Computed values

Crystal	Symmetry	Case	Method	Remark	Result
Cu3AgNi	Cm	-	optB88-vdW	-	theoretical bandgap 0.00 eV
Nd2Sr2O5	R-3m	-	DFT-r2SCAN	-	formation energy per atom -3.33 eV/atom
Al6Ba4O12Se	I-43m	-	mBJ	-	me* 0.50 m_0
Sn4Ni2EuCe	Amm2	Mössbauer hyperfine parameters of 151Eu	DFT-r2SCAN	-	Eu Mössbauer isomer shift with respect to EuF3 -10.3 mm/s; Mössbauer quadrupole coupling of europium 6.57 mm/s; zz component of the Eu electric-field-gradient tensor in its principal axis system 5.23 ×10²¹ V/m²; Eu quadrupolar asymmetry parameter ηQ 0.29
BaTiP2O8	P-3m1	-	DFT-r2SCAN	-	zz component of the Ba electric-field-gradient tensor in its principal axis system -0.81 ×10²¹ V/m²; Ba quadrupolar asymmetry parameter ηQ 0.00; size of the Ba NMR quadrupolar coupling CQ 4.61 MHz; max. NQR freq. (Ba) 2.30 MHz; zz component of the Ti electric-field-gradient tensor in its principal axis system -0.21 ×10²¹ V/m²; Ti quadrupolar asymmetry parameter ηQ 0.00
GaSrB2O6	R-3	-1% biaxial strain in the (0001) plane	MVS	-	density of states within about 0.2 eV of the Fermi energy 0.685 states/eV per atom
orthorhombic Zr3N4	-	O_{N}, site 4c at 0.01 0.25 0.77, in equilibrium with the phases into which the crystal would decompose	r2SCAN with HSE06 band edges	further charges may be stable	charge-state +1 formation energy (EF at the VB maximum) -1.54 eV
AlGaNP	P222_1	-	DFT (LDA)	doubtful: it includes the strain energy of another functional's geometry	formation energy per atom -0.62 eV/atom
MnLi2N	P6/mmm	-	DFT-r2SCAN	-	B0 73 GPa
Co3Pt3Cu	R3m	-	TM	doubtful: it includes the strain energy of another functional's geometry	formation energy per atom 0.06 eV/atom
TiCu3	Pmmn	at 300 K	DFT-r2SCAN	-	median phonon MFP for thermal transport 13 nm; median vg (heat carriers) 2.6 km/s; median phonon scattering time for heat-carrying modes 4.5 ps
TaBaTlSe4	P2_1/m	-	r2SCAN+rVV10	-	zz component of the Ta electric-field-gradient tensor in its principal axis system -7.92 ×10²¹ V/m²; Ta quadrupolar asymmetry parameter ηQ 0.65; size of the Ta NMR quadrupolar coupling CQ 607 MHz; max. NQR freq. (Ta) 124 MHz
CuIr8	I4/mmm	-	PBEsol+DMFT	-	maximum long-time d-shell magnetic moment in the paramagnetic phase 0.013 Bohr magnetons; maximum instantaneous local moment of a d shell 0.408 Bohr magnetons; m*/m_band 1.001
Mg2TiSiN4	Pmn21	at 600 K	DFT-r2SCAN	-	lattice thermal conductivity κL 22 W/m·K; isotopically pure lattice thermal conductivity 22 W/m·K; lattice contribution to the thermal conductivity with 100 nm grains 13 W/m·K; lattice thermal diffusivity 6.8 mm²/s; CV/V 3.20 MJ/(m³ K); heat-capacity-weighted anharmonic linewidth-to-frequency ratio in percent 1.1
CrRu3	P63/mmc	-	DFT-r2SCAN	-	Re(ε) at 633 nm 14; imaginary part of the dielectric constant at a wavelength of 633 nm 56
WTaTi2	Imma	-	DFT-r2SCAN	-	formation energy per atom 0.05 eV/atom